Task: estimate the PBEsol result for potassium dichloroiodate (P6₃/mmc, No. 194).
Answer: cell volume V (8 atoms) 325.0 Å³

Q: What does PBEsol give for Mg₅PdSn (P4/mmm, No. 123)?
A: The cell volume V is 146.8 Å³ and the number of formula units Z is 1.

Q: What does r²SCAN+rVV10 give for Si₅Se (Cmcm, No. 63)?
A: The cell volume V is 513.1 Å³ and the number of formula units Z is 4.

Task: estimate the r2SCAN result for HfTa₂C₃ (C2/m, No. 12).
Answer: cell volume V (Z = 4) 276.0 Å³ and volume per atom 11.50 Å³

Q: What does r2SCAN give for Sc₂ZrTiIn₂ (P3̄m1, No. 164)?
A: The cell volume V is 131.4 Å³ and the number of formula units Z is 1.

Q: What does r²SCAN+rVV10 give for Ba₇Ag₂Bi (Cmc2₁, No. 36)?
A: The cell volume V (Z = 4) is 1866 Å³.

Task: estimate the PBEsol result for bcc indium.
Answer: cell volume V (2 atoms) 51.43 Å³

Task: estimate the PBEsol result for Mn₂Co₄AlGe (P4/mmm, No. 123).
Answer: cell volume V (8 atoms) 89.62 Å³

Task: estimate the LDA result for PbCaTi₂O₆ (P4/mmm, No. 123).
Answer: cell volume V 114.0 Å³, number of atoms in the cell 10 and volume per atom 11.40 Å³

Q: What does r2SCAN give for Li₂Sr₃CaY₂Mg₁₀N₁₂ (P3m1, No. 156)?
A: The cell volume V is 400.8 Å³, the number of formula units Z is 1 and the volume per atom is 13.36 Å³.

Task: estimate the PBEsol result for Ti₂Ge (P6₃/mmc, No. 194).
Answer: cell volume V (6 atoms) 91.31 Å³

Q: What does LAK give for ilmenite-type zinc metatitanate?
A: The cell volume V (hexagonal axes, 30 atoms) is 319.8 Å³.

Task: estimate the LDA result for 3R-molybdenum diselenide.
Answer: cell volume V (hexagonal axes, Z = 3) 176.9 Å³

Task: estimate the PBE result for HfNiGe2Si2 (F222).
Answer: cell volume V 378.2 Å³ and number of formula units Z 4

Task: estimate the HSE06 result for orthorhombic LaInO3 (Pnma).
Answer: cell volume V 279.8 Å³ and number of formula units Z 4

Task: estimate the PET-OMat-S (machine-learned potential) result for KEuPd₅Zn₅ (Cmm2, No. 35).
Answer: cell volume V 450.0 Å³ and number of atoms in the cell 24